| compound | space group | functional | result |
|---|---|---|---|
| trigonal InAlBP3 | P3m1 | HSE06 | unit-cell volume (Z = 1) 114.4 Å³ |
| triclinic La5Os3FeO16 | P-1 | PBE+U | unit cell volume (Z = 1) 329.5 Å³; volume per atom 13.18 Å³ |
| orthorhombic HfZr2O6 | Immm | PET-OMat-S (machine-learned potential) | cell volume 199.3 Å³; number of formula units Z 2; volume per atom 11.07 Å³ |
| trigonal RbNaSeO4 | P-3m1 | AM05 | unit-cell volume (Z = 2) 237.1 Å³ |
| HfMoCSi | R3m | r2SCAN | unit cell volume (hexagonal axes, 12 atoms) 170.7 Å³; volume per atom 14.23 Å³ |
| Tl12Ru12O41 | I-4m2 | r2SCAN | cell volume V 1608 Å³; number of formula units Z 2 |
| hexagonal SrPdSn | P-62m | PET-OMAD-S (machine-learned potential) | volume of the conventional unit cell (Z = 3) 212.7 Å³ |
| tetragonal Zn3Ge | I4/mmm | PET-OMat-S (machine-learned potential) | unit cell volume 130.8 Å³; number of atoms in the cell 8; volume per atom 16.35 Å³ |